{"formula": "orthorhombic CsFr₃BrCl₃", "sg": "Amm2", "xc": "r²SCAN+rVV10", "unit cell volume (16 atoms) [Å³]": 717.8}
{"formula": "monoclinic ZrHf₃S₈", "sg": "P2/m", "xc": "PBE+D3(BJ)", "unit cell volume [Å³]": 259.8, "number of atoms in the cell": 12, "volume per atom [Å³]": 21.65}
{"formula": "tetragonal LaBa₄O₅", "sg": "I4", "xc": "SevenNet-l3i5 (machine-learned potential)", "unit cell volume (Z = 2) [Å³]": 434.1}
{"formula": "ErNi2B2C", "sg": "I4/mmm", "xc": "r2SCAN meta-GGA", "unit cell volume (Z = 2) [Å³]": 126.7}